Computed values

According to HSE06+SOC, positive charge carriers (holes) in Cu₂HfTe₃ in No. 12 has a largest ratio of power factor to scattering time at room temperature with a thermopower of at least 100 μV/K in magnitude of 3.0 ×10¹⁰ W/(m K² s), a largest ratio of power factor to scattering time at 600 K with a thermopower of at least 100 μV/K in magnitude of 7.7 ×10¹⁰ W/(m K² s) and a largest ratio of power factor to scattering time at 900 K with a thermopower of at least 100 μV/K in magnitude of 17 ×10¹⁰ W/(m K² s).
At the HSE06+SOC level, positive charge carriers (holes) in NaCl-type SnTe shows a largest ratio of power factor to scattering time at room temperature with a thermopower of at least 100 μV/K in magnitude of 3.5 ×10¹⁰ W/(m K² s).
According to HSE06, conduction electrons in Sm₂(CN₂)₃ in No. 12 has a peak τ-scaled power factor σS²/τ at room temperature of 15 ×10¹⁰ W/(m K² s), a peak τ-scaled power factor σS²/τ at 600 K of 28 ×10¹⁰ W/(m K² s) and a peak τ-scaled power factor σS²/τ at 900 K of 39 ×10¹⁰ W/(m K² s).
According to HSE06+SOC, conduction electrons in double perovskite Sr₂CaWO₆ in No. 14 has a peak τ-scaled power factor σS²/τ at room temperature of 13 ×10¹⁰ W/(m K² s), a peak τ-scaled power factor σS²/τ at 600 K of 33 ×10¹⁰ W/(m K² s) and a peak τ-scaled power factor σS²/τ at 900 K of 42 ×10¹⁰ W/(m K² s).
At the HSE06+SOC level, conduction electrons in Sr₃CaSe₄ in No. 123 shows a peak τ-scaled power factor σS²/τ at room temperature of 10 ×10¹⁰ W/(m K² s), a peak τ-scaled power factor σS²/τ at 600 K of 28 ×10¹⁰ W/(m K² s) and a peak τ-scaled power factor σS²/τ at 900 K of 48 ×10¹⁰ W/(m K² s).
According to HSE06+SOC, conduction electrons in YIn₃S₆ in No. 11 has a largest ratio of power factor to scattering time at room temperature with a thermopower of at least 100 μV/K in magnitude of 1.8 ×10¹⁰ W/(m K² s).
At the r2SCAN+SOC level, electrons in Zn2SnSiN4 in I-4 shows a peak τ-scaled power factor σS²/τ at room temperature of 1.9 ×10¹⁰ W/(m K² s), a peak τ-scaled power factor σS²/τ at 600 K of 5.1 ×10¹⁰ W/(m K² s) and a peak τ-scaled power factor σS²/τ at 900 K of 9.2 ×10¹⁰ W/(m K² s).
At the r2SCAN+SOC level, positive charge carriers (holes) in Ag₂CdGeTe₂Se₂ in No. 42 (remark: The undoped crystal's own electrons and holes change the coefficient by 10 μV/K or more up to 10¹⁹ per cm³ at 300 K, up to 10²⁰ at 600 K and up to 10²⁰ at 900 K, and the second set's often at heavier doping and lower temperature too. Those values, of which some even have their sign reversed, hang on the gap, and on giving electrons and holes the same relaxation time. r2SCAN usually makes a gap too narrow. HSE06 gives these bands a gap of 0.41 eV) shows a peak τ-scaled power factor σS²/τ at room temperature of 16 ×10¹⁰ W/(m K² s), a peak τ-scaled power factor σS²/τ at 600 K of 36 ×10¹⁰ W/(m K² s) and a peak τ-scaled power factor σS²/τ at 900 K of 49 ×10¹⁰ W/(m K² s).
At the r2SCAN+SOC level, conduction electrons in Sr₂InAlS₅ in No. 36 shows a largest ratio of power factor to scattering time at room temperature with a thermopower of at least 100 μV/K in magnitude of 7.2 ×10¹⁰ W/(m K² s).
At the r2SCAN+SOC level, conduction electrons in Bi₃ScSe₆ in No. 11 (remark: The undoped crystal's own electrons and holes change the coefficient by 10 μV/K or more up to 10¹⁹ per cm³ at 600 K and up to 10¹⁹ at 900 K, and the second set's often at heavier doping and lower temperature too. Those values hang on the gap, and on giving electrons and holes the same relaxation time. r2SCAN usually makes a gap too narrow. HSE06 gives these bands a gap of 0.56 eV) shows a peak τ-scaled power factor σS²/τ at room temperature of 6.9 ×10¹⁰ W/(m K² s), a peak τ-scaled power factor σS²/τ at 600 K of 11 ×10¹⁰ W/(m K² s) and a peak τ-scaled power factor σS²/τ at 900 K of 12 ×10¹⁰ W/(m K² s).
At the HSE06 level, holes in PrAsS in Pnma shows a peak τ-scaled power factor σS²/τ at 600 K of 14 ×10¹⁰ W/(m K² s) and a peak τ-scaled power factor σS²/τ at 900 K of 31 ×10¹⁰ W/(m K² s).
At the r2SCAN+SOC level, conduction electrons in Ag₂HgGeS₄ in No. 121 (remark: The undoped crystal's own electrons and holes change the coefficient by 10 μV/K or more up to 10¹⁸ per cm³ at 900 K, and the second set's often at heavier doping and lower temperature too. Those values hang on the gap, and on giving electrons and holes the same relaxation time. r2SCAN usually makes a gap too narrow. HSE06 gives these bands a gap of 1.22 eV) shows a largest ratio of power factor to scattering time at 900 K with a thermopower of at least 100 μV/K in magnitude of 6.8 ×10¹⁰ W/(m K² s).